{"formula": "monoclinic Sc₄Ga₃BN₈", "sg": "#6", "xc": "PET-OMat-S (machine-learned potential)", "unit cell volume (16 atoms) [Å³]": 197.9}
{"formula": "tetragonal Sr₂MoMnO₆", "sg": "#123", "xc": "DFT (LDA)", "unit cell volume [Å³]": 113.8, "number of formula units Z": 1, "volume per atom [Å³]": 11.38}
{"formula": "NiAs-type VS", "sg": "P63/mmc", "xc": "DFT (PBEsol)", "cell volume V (Z = 2) [Å³]": 51.58}
{"formula": "monoclinic La₂PdGe", "sg": "#11", "xc": "DFT (r2SCAN)", "cell volume (8 atoms) [Å³]": 216.1, "volume per atom [Å³]": 27.01}
{"formula": "orthorhombic BaYAgTe₃", "sg": "#63", "xc": "DFT (PBEsol)", "conventional cell volume (24 atoms) [Å³]": 742.5, "volume per atom [Å³]": 30.94}
{"formula": "monoclinic silver dithionate", "sg": "#11", "xc": "MACE-MPA-0+D3(BJ) (machine-learned potential)", "cell volume V (Z = 4) [Å³]": 259.7, "volume per atom [Å³]": 12.99}
{"formula": "aluminum", "xc": "vdW-DF-cx", "cell volume V [Å³]": 65.79, "number of atoms in the cell": 4}
{"formula": "eta-AuSn4", "sg": "Ccce", "xc": "B3LYP", "unit cell volume (20 atoms) [Å³]": 552.0}
{"formula": "orthorhombic Cu₃GeS₄", "sg": "#31", "xc": "DFT (r2SCAN)", "conventional cell volume [Å³]": 287.4, "number of atoms in the cell": 16}
{"formula": "tetragonal Au₂In", "sg": "#139", "xc": "MACE-MPA-0 (machine-learned potential)", "unit cell volume [Å³]": 119.9, "number of formula units Z": 2}
{"formula": "rhombohedral Ta₂Ti₃Ir", "sg": "#166", "xc": "SCAN+rVV10", "volume of the unit cell (hexagonal axes) [Å³]": 292.6, "number of formula units Z": 3}
{"formula": "monoclinic Sm₂Bi₄O₉", "sg": "#3", "xc": "DFT (r2SCAN)", "cell volume V (15 atoms) [Å³]": 260.9}
{"formula": "Cd3MgS2Te2", "sg": "R3m", "xc": "HISS+SOC", "unit cell volume (hexagonal axes, 24 atoms) [Å³]": 700.7}
{"formula": "tetragonal RhGa₂In", "sg": "#119", "xc": "DFT (PBEsol)", "cell volume [Å³]": 130.4, "number of atoms in the cell": 8, "volume per atom [Å³]": 16.30}
{"formula": "trigonal ordered Ga₀.₅Al₀.₅As", "sg": "#156", "xc": "PBEsol+D3(BJ)", "conventional cell volume (4 atoms) [Å³]": 89.47}
{"formula": "tetragonal PdNi₄", "sg": "#139", "xc": "DFT (PBEsol)", "volume of the conventional unit cell [Å³]": 113.1, "number of atoms in the cell": 10, "volume per atom [Å³]": 11.31}
{"formula": "orthorhombic Nb₅Ag", "sg": "#65", "xc": "SevenNet-l3i5 (machine-learned potential)", "unit-cell volume [Å³]": 218.0, "number of atoms in the cell": 12}
{"formula": "monoclinic PtIr₂NiGe₄", "sg": "#6", "xc": "PET-OMat-S (machine-learned potential)", "unit-cell volume [Å³]": 126.1, "number of formula units Z": 1}
{"formula": "Ta3NbNi2", "sg": "Fmm2", "xc": "DFT (r2SCAN)", "volume of the conventional unit cell [Å³]": 371.7, "number of atoms in the cell": 24, "volume per atom [Å³]": 15.49}
{"formula": "monoclinic BaPbZr₂O₆", "sg": "#8", "xc": "DFT (PBE)", "volume of the conventional unit cell (20 atoms) [Å³]": 302.1, "volume per atom [Å³]": 15.11}
{"formula": "hcp Gd", "sg": "P63/mmc", "xc": "MACE-MPA-0 (machine-learned potential)", "volume of the conventional unit cell (2 atoms) [Å³]": 66.03}
{"formula": "tetragonal Ta₃W₂Ru", "sg": "#123", "xc": "r²SCAN+rVV10", "cell volume V [Å³]": 98.01, "number of atoms in the cell": 6}
{"formula": "hexagonal YPtSn", "sg": "#186", "xc": "DFT (LDA)", "unit cell volume [Å³]": 126.6, "number of atoms in the cell": 6, "volume per atom [Å³]": 21.11}
{"formula": "InGaS3", "sg": "P63/mmc", "xc": "PET-MAD-S 1.6 (machine-learned potential)", "unit cell volume [Å³]": 211.7, "number of atoms in the cell": 10}